* FrW$_3$Cl$_9$ (P$\bar{3}$): r2SCAN+U+rVV10 energy above hull 128 meV/atom, density 5.49 g/cm³